According to r2SCAN, ScRu₃C (Pm3̄m) has an isochoric heat capacity (50 K) of 19.0 J/(mol K), an isochoric heat capacity (100 K) of 59.5 J/(mol K), an isochoric heat capacity (200 K) of 92.5 J/(mol K), an isochoric heat capacity (298 K) of 105.5 J/(mol K), an isochoric heat capacity (600 K) of 119.0 J/(mol K) and an isochoric heat capacity (1000 K) of 122.5 J/(mol K).
At the r2SCAN level, NaBa₂IO₆ (Fm3̄m) shows an isochoric heat capacity (50 K) of 49 J/(mol K), an isochoric heat capacity (100 K) of 102 J/(mol K), an isochoric heat capacity (200 K) of 165 J/(mol K), an isochoric heat capacity (298 K) of 198 J/(mol K), an isochoric heat capacity (600 K) of 233 J/(mol K) and an isochoric heat capacity (1000 K) of 243 J/(mol K).
According to r²SCAN+rVV10, Al(OH)₂I·2H₂O (C2/c) has an isochoric heat capacity (50 K) of 35 J/(mol K), an isochoric heat capacity (100 K) of 67 J/(mol K), an isochoric heat capacity (200 K) of 126 J/(mol K), an isochoric heat capacity (298 K) of 164 J/(mol K), an isochoric heat capacity (600 K) of 216 J/(mol K) and an isochoric heat capacity (1000 K) of 242 J/(mol K).
According to r2SCAN, KCd(CO3)F (P-6c2) has an isochoric heat capacity (50 K) of 42.0 J/(mol K), an isochoric heat capacity (100 K) of 80.5 J/(mol K), an isochoric heat capacity (200 K) of 112.0 J/(mol K), an isochoric heat capacity (298 K) of 127.4 J/(mol K), an isochoric heat capacity (600 K) of 152.6 J/(mol K) and an isochoric heat capacity (1000 K) of 165.2 J/(mol K).
According to r²SCAN+rVV10, Zn4(P2S6)3 (C2/m) has an isochoric heat capacity (50 K) of 157 J/(mol K), an isochoric heat capacity (100 K) of 316 J/(mol K), an isochoric heat capacity (200 K) of 501 J/(mol K), an isochoric heat capacity (298 K) of 588 J/(mol K), an isochoric heat capacity (600 K) of 666 J/(mol K) and an isochoric heat capacity (1000 K) of 686 J/(mol K).
At the r2SCAN level, NaAlW₂O₈ (C2/c) shows an isochoric heat capacity (50 K) of 46 J/(mol K), an isochoric heat capacity (100 K) of 103 J/(mol K), an isochoric heat capacity (200 K) of 178 J/(mol K), an isochoric heat capacity (298 K) of 217 J/(mol K), an isochoric heat capacity (600 K) of 269 J/(mol K) and an isochoric heat capacity (1000 K) of 287 J/(mol K).
At the r2SCAN level, PrRuSi₂ (P2₁/m) shows an isochoric heat capacity (50 K) of 19.2 J/(mol K), an isochoric heat capacity (100 K) of 48.8 J/(mol K), an isochoric heat capacity (200 K) of 78.8 J/(mol K), an isochoric heat capacity (298 K) of 89.2 J/(mol K), an isochoric heat capacity (600 K) of 96.8 J/(mol K) and an isochoric heat capacity (1000 K) of 98.8 J/(mol K).
At the r²SCAN+rVV10 level, MgCdTe₂ (Pm) shows an isochoric heat capacity (50 K) of 45.6 J/(mol K), an isochoric heat capacity (100 K) of 73.6 J/(mol K), an isochoric heat capacity (200 K) of 91.2 J/(mol K), an isochoric heat capacity (298 K) of 95.6 J/(mol K), an isochoric heat capacity (600 K) of 98.8 J/(mol K) and an isochoric heat capacity (1000 K) of 99.2 J/(mol K).
According to r2SCAN, SnGe4O9 (C2) has an isochoric heat capacity (50 K) of 45 J/(mol K), an isochoric heat capacity (100 K) of 109 J/(mol K), an isochoric heat capacity (200 K) of 200 J/(mol K), an isochoric heat capacity (298 K) of 253 J/(mol K), an isochoric heat capacity (600 K) of 316 J/(mol K) and an isochoric heat capacity (1000 K) of 336 J/(mol K).
At the r²SCAN+rVV10 level, ZnMoTeO₆ (P2₁2₁2) shows an isochoric heat capacity (50 K) of 35.1 J/(mol K), an isochoric heat capacity (100 K) of 83.7 J/(mol K), an isochoric heat capacity (200 K) of 141.3 J/(mol K), an isochoric heat capacity (298 K) of 171.0 J/(mol K), an isochoric heat capacity (600 K) of 206.1 J/(mol K) and an isochoric heat capacity (1000 K) of 216.9 J/(mol K).
According to r2SCAN, Li₂SiO₃ (Cmc2₁) has an isochoric heat capacity (50 K) of 6.0 J/(mol K), an isochoric heat capacity (100 K) of 27.0 J/(mol K), an isochoric heat capacity (200 K) of 70.2 J/(mol K), an isochoric heat capacity (298 K) of 97.2 J/(mol K), an isochoric heat capacity (600 K) of 130.8 J/(mol K) and an isochoric heat capacity (1000 K) of 142.2 J/(mol K). Measurements on Li2SiO3 (Cmc21) find a heat capacity of 99.1 J/(mol K) (298 K).
According to r²SCAN+rVV10, K₄ZnAs₂ (R3̄m) has an isochoric heat capacity (50 K) of 90.3 J/(mol K), an isochoric heat capacity (100 K) of 140.0 J/(mol K), an isochoric heat capacity (200 K) of 163.8 J/(mol K), an isochoric heat capacity (298 K) of 169.4 J/(mol K), an isochoric heat capacity (600 K) of 172.9 J/(mol K) and an isochoric heat capacity (1000 K) of 174.3 J/(mol K).
At the r²SCAN+U level, MnSc₂CrO₆ (P2₁/c) shows an isochoric heat capacity (50 K) of 14 J/(mol K), an isochoric heat capacity (100 K) of 58 J/(mol K), an isochoric heat capacity (200 K) of 141 J/(mol K), an isochoric heat capacity (298 K) of 186 J/(mol K), an isochoric heat capacity (600 K) of 230 J/(mol K) and an isochoric heat capacity (1000 K) of 242 J/(mol K).
At the r2SCAN level, half-Heusler VFeSb shows an isochoric heat capacity (50 K) of 15.0 J/(mol K), an isochoric heat capacity (100 K) of 40.8 J/(mol K), an isochoric heat capacity (200 K) of 63.0 J/(mol K), an isochoric heat capacity (298 K) of 69.0 J/(mol K), an isochoric heat capacity (600 K) of 73.2 J/(mol K) and an isochoric heat capacity (1000 K) of 74.4 J/(mol K).
At the r2SCAN level, Ta₆S (P1̄) shows an isochoric heat capacity (50 K) of 58.1 J/(mol K), an isochoric heat capacity (100 K) of 116.9 J/(mol K), an isochoric heat capacity (200 K) of 154.0 J/(mol K), an isochoric heat capacity (298 K) of 164.5 J/(mol K), an isochoric heat capacity (600 K) of 172.2 J/(mol K) and an isochoric heat capacity (1000 K) of 173.6 J/(mol K).
According to r²SCAN+U, NiFeO(PO₄) (Pnma) has an isochoric heat capacity (50 K) of 15.2 J/(mol K), an isochoric heat capacity (100 K) of 51.2 J/(mol K), an isochoric heat capacity (200 K) of 105.6 J/(mol K), an isochoric heat capacity (298 K) of 136.8 J/(mol K), an isochoric heat capacity (600 K) of 176.0 J/(mol K) and an isochoric heat capacity (1000 K) of 189.6 J/(mol K).
According to r2SCAN, BaZn₂(BO₃)₂ (P2₁2₁2₁) has an isochoric heat capacity (50 K) of 46 J/(mol K), an isochoric heat capacity (100 K) of 94 J/(mol K), an isochoric heat capacity (200 K) of 151 J/(mol K), an isochoric heat capacity (298 K) of 185 J/(mol K), an isochoric heat capacity (600 K) of 238 J/(mol K) and an isochoric heat capacity (1000 K) of 258 J/(mol K).
According to r2SCAN, CaF2-type CoSi₂ has an isochoric heat capacity (50 K) of 5.4 J/(mol K), an isochoric heat capacity (100 K) of 23.4 J/(mol K), an isochoric heat capacity (200 K) of 51.9 J/(mol K), an isochoric heat capacity (298 K) of 63.0 J/(mol K), an isochoric heat capacity (600 K) of 71.7 J/(mol K) and an isochoric heat capacity (1000 K) of 73.5 J/(mol K). When it is measured, the heat capacity is 65.47 J/(mol K) (298.15 K).
According to r2SCAN, Li₆MoN₄ (P4₂/nmc) has an isochoric heat capacity (50 K) of 9 J/(mol K), an isochoric heat capacity (100 K) of 44 J/(mol K), an isochoric heat capacity (200 K) of 134 J/(mol K), an isochoric heat capacity (298 K) of 189 J/(mol K), an isochoric heat capacity (600 K) of 248 J/(mol K) and an isochoric heat capacity (1000 K) of 264 J/(mol K).
At the r²SCAN+U level, MnNbF₆ (P1̄) shows an isochoric heat capacity (50 K) of 44.8 J/(mol K), an isochoric heat capacity (100 K) of 96.0 J/(mol K), an isochoric heat capacity (200 K) of 148.8 J/(mol K), an isochoric heat capacity (298 K) of 171.2 J/(mol K), an isochoric heat capacity (600 K) of 191.2 J/(mol K) and an isochoric heat capacity (1000 K) of 196.8 J/(mol K).
At the r2SCAN level, layered perovskite KLaTiO₄ shows an isochoric heat capacity (50 K) of 26.6 J/(mol K), an isochoric heat capacity (100 K) of 68.6 J/(mol K), an isochoric heat capacity (200 K) of 118.3 J/(mol K), an isochoric heat capacity (298 K) of 142.1 J/(mol K), an isochoric heat capacity (600 K) of 164.5 J/(mol K) and an isochoric heat capacity (1000 K) of 170.8 J/(mol K).
At the r²SCAN+U level, Mn5CrO8 (C2/m) shows an isochoric heat capacity (50 K) of 27 J/(mol K), an isochoric heat capacity (100 K) of 94 J/(mol K), an isochoric heat capacity (200 K) of 207 J/(mol K), an isochoric heat capacity (298 K) of 267 J/(mol K), an isochoric heat capacity (600 K) of 325 J/(mol K) and an isochoric heat capacity (1000 K) of 340 J/(mol K).
At the r2SCAN level, CeFe₂Si₂ (I4/mmm) shows an isochoric heat capacity (50 K) of 23.0 J/(mol K), an isochoric heat capacity (100 K) of 62.0 J/(mol K), an isochoric heat capacity (200 K) of 99.5 J/(mol K), an isochoric heat capacity (298 K) of 112.0 J/(mol K), an isochoric heat capacity (600 K) of 121.5 J/(mol K) and an isochoric heat capacity (1000 K) of 123.5 J/(mol K).
At the r2SCAN level, LuAlO3 (Pnma) shows an isochoric heat capacity (50 K) of 11.5 J/(mol K), an isochoric heat capacity (100 K) of 29.5 J/(mol K), an isochoric heat capacity (200 K) of 67.0 J/(mol K), an isochoric heat capacity (298 K) of 90.0 J/(mol K), an isochoric heat capacity (600 K) of 114.0 J/(mol K) and an isochoric heat capacity (1000 K) of 120.5 J/(mol K).
At the r2SCAN level, Cu2ZnGeTeS3 (Cm) shows an isochoric heat capacity (50 K) of 59.2 J/(mol K), an isochoric heat capacity (100 K) of 116.8 J/(mol K), an isochoric heat capacity (200 K) of 168.0 J/(mol K), an isochoric heat capacity (298 K) of 184.0 J/(mol K), an isochoric heat capacity (600 K) of 195.2 J/(mol K) and an isochoric heat capacity (1000 K) of 198.4 J/(mol K).
According to r2SCAN, SmPS (Pnma) has an isochoric heat capacity (50 K) of 15.9 J/(mol K), an isochoric heat capacity (100 K) of 39.0 J/(mol K), an isochoric heat capacity (200 K) of 60.9 J/(mol K), an isochoric heat capacity (298 K) of 67.8 J/(mol K), an isochoric heat capacity (600 K) of 72.9 J/(mol K) and an isochoric heat capacity (1000 K) of 74.1 J/(mol K).
At the r²SCAN+U level, MnHfO₄ (P2/c) shows an isochoric heat capacity (50 K) of 13.8 J/(mol K), an isochoric heat capacity (100 K) of 37.8 J/(mol K), an isochoric heat capacity (200 K) of 81.6 J/(mol K), an isochoric heat capacity (298 K) of 108.0 J/(mol K), an isochoric heat capacity (600 K) of 136.8 J/(mol K) and an isochoric heat capacity (1000 K) of 144.6 J/(mol K).
At the r2SCAN level, Ca₃Lu₄O₉ (R3) shows an isochoric heat capacity (50 K) of 61 J/(mol K), an isochoric heat capacity (100 K) of 155 J/(mol K), an isochoric heat capacity (200 K) of 275 J/(mol K), an isochoric heat capacity (298 K) of 330 J/(mol K), an isochoric heat capacity (600 K) of 379 J/(mol K) and an isochoric heat capacity (1000 K) of 392 J/(mol K).
According to r2SCAN, CaAgF4 (I4/mcm) has an isochoric heat capacity (50 K) of 25.8 J/(mol K), an isochoric heat capacity (100 K) of 68.4 J/(mol K), an isochoric heat capacity (200 K) of 115.2 J/(mol K), an isochoric heat capacity (298 K) of 131.4 J/(mol K), an isochoric heat capacity (600 K) of 144.6 J/(mol K) and an isochoric heat capacity (1000 K) of 147.6 J/(mol K).
At the r²SCAN+U level, ScCr₂VO₆ (R3) shows an isochoric heat capacity (50 K) of 10 J/(mol K), an isochoric heat capacity (100 K) of 51 J/(mol K), an isochoric heat capacity (200 K) of 136 J/(mol K), an isochoric heat capacity (298 K) of 183 J/(mol K), an isochoric heat capacity (600 K) of 229 J/(mol K) and an isochoric heat capacity (1000 K) of 242 J/(mol K).
At the r²SCAN+U level, Sr₂AlWO₆ (I4/mmm) shows an isochoric heat capacity (50 K) of 32 J/(mol K), an isochoric heat capacity (100 K) of 87 J/(mol K), an isochoric heat capacity (200 K) of 158 J/(mol K), an isochoric heat capacity (298 K) of 194 J/(mol K), an isochoric heat capacity (600 K) of 232 J/(mol K) and an isochoric heat capacity (1000 K) of 243 J/(mol K).
According to r²SCAN+rVV10, MgZnTe₂ (R3m) has an isochoric heat capacity (50 K) of 40.4 J/(mol K), an isochoric heat capacity (100 K) of 69.2 J/(mol K), an isochoric heat capacity (200 K) of 89.2 J/(mol K), an isochoric heat capacity (298 K) of 94.8 J/(mol K), an isochoric heat capacity (600 K) of 98.4 J/(mol K) and an isochoric heat capacity (1000 K) of 99.2 J/(mol K).